DFT results

We ran DFT (r2SCAN) on Ti6FeGa2 [P-62m] and found that its average interband ε₂ between 800 and 2500 nm is 33.
We ran hybrid DFT (HSE06) on Ba7Pd(BO3)6 [No. 148] and found that its theoretical Eg (direct) is 3.01 eV and its theoretical band gap with SOC is 3.01 eV.
When Cu3GeO2(PO4)2 [No. 11] is calculated with DFT (r2SCAN), the Bader volume averaged over Cu sites is 10.2 Å³, the Bader volume averaged over Ge sites is 7.6 Å³, the Bader volume averaged over P sites is 2.7 Å³ and the Bader volume averaged over O sites is 13.6 Å³.
When CaP4 [P21/c] is calculated with hybrid DFT (HSE06), the theoretical E_gap is 1.09 eV.
We ran DFT (r2SCAN) on CaCu2Ga2 [No. 139] and found that its modulus of elasticity in shear is 33.4 GPa, its Young's modulus E is 87.7 GPa, its Poisson's ratio is 0.31, its density is 5.83 g/cm³, its bulk modulus is 77.9 GPa and its Ranganathan–Ostoja-Starzewski anisotropy index is 0.54.
We ran r2SCAN with HSE06 band edges on V3Rh on ZnO(0001) (remark: this method failed its lab check) and found that its φBn is -0.72 eV and its φBp is 3.22 eV.
We ran r2SCAN+rVV10 on orthorhombic TaNi3(001) grown on hexagonal boron nitride (0001) (remark: this method failed a lab check: work of separation) and found that its ideal work of separation is 0.78 J/m^2.
When CsRa2BiO5 [No. 71] is calculated with r2SCAN shifted to the HSE06 gap, the theoretical absorption edge offset above Eg is 0.41 eV, the optical absorption edge at 10 μm⁻¹ (direct transitions only) is 3.40 eV, the optical absorption coefficient for vertical transitions at a wavelength of 589 nm is 0.00 per μm and the maximum theoretical PV efficiency for a 0.5-micrometer-thick absorber (direct absorption only) is 4.5 %.